Simulation summary

formula, symmetry, case, theory, remark, result
Ag2InGaO4, "Pmma, #51", -, r2SCAN meta-GGA, -, V/N 13.3 A^3/atom
AuSeO3, "P-1, #2", -, HSE06 hybrid DFT, -, calculated minimum direct band gap 2.43 eV; calculated electronic band gap Eg with SOC included 2.18 eV; calculated SOC-corrected minimum direct gap 2.32 eV
V2WO8, "Cm, #8", negative charge carriers (e⁻), HSE06+SOC, -, thermopower S with 1e+18 carriers/cm³ at 300 K -623 μV K⁻¹; thermopower S with 1e+19 carriers/cm³ at 300 K -426 μV K⁻¹; thermopower S with 1e+20 carriers/cm³ at 300 K -234 μV K⁻¹; thermopower S with 1e+21 carriers/cm³ at 300 K -75 μV K⁻¹
CuZn2InS4, "I-4, #82", -, r2SCAN meta-GGA, -, modulus of rigidity 31 GPa; Young's modulus 83 GPa
BaLa2(Te3O8)(TeO3)2, C2/c, -, r2SCAN meta-GGA, -, ε_inf 4.04; ionic dielectric constant 16.4; RI 2.01; linear birefringence 0.118; reflectivity below the band gap 0.112; optical polarizability 44.1 Å³ per formula unit
Cu2SO4, "Fddd, #70", "temperature: 600, bands: hse06, carriers: holes, doping: 19", "AMSET without the carriers' screening of phonons (r2SCAN's bands fitted to HSE06's, with spin-orbit coupling)", -, "AMSET thermopower at 600 K for 10¹⁹ cm⁻³ hole doping 610 μV K⁻¹; p-type PF_max (AMSET, 600 K) 2.1 μW/(cm K²); peak thermoelectric power factor (PF) for holes along the most favorable axis calculated with AMSET at 600 K 4.1 μW/(cm K²); ratio of the maximum p-type power factor along the best axis to the worst-axis power factor at the same carrier concentration (AMSET, 600 K) 4.2; figure of merit zT at 600 K and optimal hole doping, using an assumed value of κl 0.12"
NaBaP, "P-62m, #189", -, r2SCAN+rVV10, -, average second-order on-site IFC of Na atoms 36 N/m; average second-order on-site IFC of Ba atoms 63 N/m; average second-order on-site IFC of P atoms 64 N/m
W4SnS10, "Cm, #8", "freestanding sheet, 2 layers", rVV10, -, cleavage energy Ecl 0.45 J/m²
La2Ag2Zn15, "R-3m, #166", -, r2SCAN meta-GGA, -, distance between nearest zinc atoms 2.59 angstrom; nearest-neighbour Ag–Zn distance 2.75 angstrom; nearest-neighbour La–Ag distance 3.13 angstrom
BiAl2Te4, "I4/m, #87", -, r2SCAN+rVV10, -, conduction-band effective mass 0.99 m0
ZnTeO4, "P2/c, #13", temperature: 300, "Boltzmann equation in PET-OMat, on a structure that the potential relaxed and DFT didn't", -, "relative coherence contribution to the lattice thermal conductivity at 300 K (BTE, machine-learned potential) 7.15 %; relative weight of the four-phonon channel in the scattering of phonons that carry heat, from MLIP-based Boltzmann transport at 300 K 11.6 %; phonon mean free path at which the normalized cumulative κL reaches 0.5 (BTE with an MLFF, T = 300 K) 15.4 nm; lattice thermal conductivity along the a axis at 300 K from the Boltzmann transport equation with a machine learning interatomic potential 3.97 W/(m·K); MLIP-based phonon thermal conductivity in the b direction at 300 K from Boltzmann transport theory 3.04 W/(m·K); lattice thermal conductivity along the c axis at 300 K (BTE, MLIP) 4.26 W/(m·K)"
Y2Sc2Sn2N, I4/mmm, -, r2SCAN meta-GGA, -, CIELAB lightness L* 74; redness (a*) -5; b* value 13; CIELAB chroma 14
LaRhB, "Pbam, #55", -, r2SCAN meta-GGA, -, heat of formation -0.55 eV atom⁻¹
Sc6SbAs2S3, "C2/m, #12", -, r2SCAN meta-GGA, -, interband part of Im ε(ω) at a photon energy of 0.5 eV 31; interband part of Im ε(ω) at a photon energy of 0.75 eV 8.7; interband part of Im ε(ω) at a photon energy of 1 eV 5.1; interband part of Im ε(ω) at a photon energy of 1.25 eV 5.1; interband part of Im ε(ω) at a photon energy of 1.5 eV 5.7; interband part of Im ε(ω) at a photon energy of 2 eV 7.3
Na2ReBr6, P21/c, carriers: electrons, HSE06 hybrid DFT, "or more, without spin-orbit coupling", "me* (HSE06, heaviest direction) 50 m0"
Sc2UO6, "P4_2/mnm, #136", -, HSE06 hybrid DFT, -, calculated electronic band gap 3.76 eV
alpha-quartz SiO2, P3221, C on Si's site next to Sn on Si's site, HSE06 hybrid DFT, -, net magnetic moment of the defect with charge +1 1 Bohr magnetons; net magnetic moment of the defect with charge 0 0 Bohr magnetons
NiCoS4, "P2_1/c, #14", -, HSE06 hybrid DFT, -, calculated electronic band gap 0.00 eV
FeMoO4, "P-1, #2", -, r2SCAN+U, -, largest atomic magnetic moment 3.98 Bohr magnetons; volume magnetization μ0M 0.00 T; energy by which FM order is favored over the best competing order -60.6 meV per magnetic atom
K3CeSn2Se6, "C2/m, #12", -, r2SCAN+rVV10, -, average atomic basin volume of potassium from Bader analysis 21.7 Å3; average atomic basin volume of cerium from Bader analysis 20.0 Å3; average atomic basin volume of tin from Bader analysis 22.1 Å3; average atomic basin volume of selenium from Bader analysis 37.3 Å3
Nb2Co3B2, "C2/m, #12", -, r2SCAN meta-GGA, -, single-crystal elastic constant C44 180 GPa; single-crystal elastic constant C55 144 GPa; single-crystal elastic constant C66 201 GPa; single-crystal elastic constant C15 13.5 GPa; single-crystal elastic constant C25 18.7 GPa; single-crystal elastic constant C35 -0.3 GPa
Ca3AlAs3, "Pnma, #62", at 600 K, r2SCAN meta-GGA, -, third-order anharmonic force in classically sampled thermal configurations as a percent of the harmonic force 27; four-phonon scattering as a percentage of all scattering of heat-carrying phonons 12; percent of lattice heat conduction due to interband phonon tunneling 22
AgPdF6, "P-1, #2", -, r2SCAN meta-GGA, -, conduction-band effective mass 12.00 m0
YNi4CuSn2, "R-3m, #166", -, r2SCAN meta-GGA, -, Y 4d partial density of states at the Fermi level per eV per Y atom 0.56; Ni 3d partial density of states at the Fermi level per eV per Ni atom 0.55; Cu 3d partial density of states at the Fermi level per eV per Cu atom 0.15; Sn 5s partial density of states at the Fermi level per eV per Sn atom 0.043; Sn 5p partial density of states at the Fermi level per eV per Sn atom 0.35
monoclinic MgV2O6(001) with a cubic SrTiO3(110) overlayer, -, -, r2SCAN+rVV10, -, work of separation (WoS) 1.25 J/m²; d_min (film–substrate) 1.76 angstrom; interface dipole barrier -0.42 eV
AgScS2, "P3m1, #156", -, HSE06 hybrid DFT, -, heat of formation -1.43 eV atom⁻¹
TmZn2, Imma, -, r2SCAN meta-GGA, "metallic, and in good metals electrons carry most of the heat", B/G 1.55; longitudinal speed of sound 4.09 km/s; S-wave velocity VS 2.41 km/s; mean sound velocity vm 2.67 km/s; Debye temperature TD 298 K; minimum lattice thermal conductivity 0.70 W/(m·K)
ullmannite-type BiIrS, -, -, GW (G0W0 from r2SCAN), -, calculated minimum direct band gap 1.57 eV; Z_VBM 0.77; QP weight at the CBM 0.77; calculated electronic band gap Eg with SOC included 1.08 eV; calculated SOC-corrected minimum direct gap 1.38 eV
Ni2GaAl, P-6m2, (0001) surface, RPBE, -, energy of hydrogen adsorption with the revised Perdew–Burke–Ernzerhof (RPBE) functional -0.57 eV; CH3 adsorption energy (RPBE) 0.31 eV; RPBE-calculated ΔE_ads(H) − ΔE_ads(CH3) -0.89 eV
Fm-3m ErAs(100) on P-4m2 AlInP2(001) [zincblende (100)], -, -, r2SCAN+rVV10, -, d_min (film–substrate) 2.95 angstrom; interface dipole barrier -0.51 eV
La5Cu19P12, P-62m, -, r2SCAN meta-GGA, -, resistivity–mean free path product along the worst axis 64.5 ×10⁻¹⁶ Ω m²
Cs2Ge2Se5, "C2/c, #15", -, r2SCAN+rVV10, -, 5p orbital population per Cs atom (occupied states) 6.0; VBM-referenced center of mass of the occupied Cs 5p partial DOS -7.69 eV; 4s orbital population per Ge atom (occupied states) 1.3; VBM-referenced center of mass of the occupied Ge 4s partial DOS -9.47 eV; 4p orbital population per Ge atom (occupied states) 2.3; 4p orbital population per Se atom (occupied states) 4.6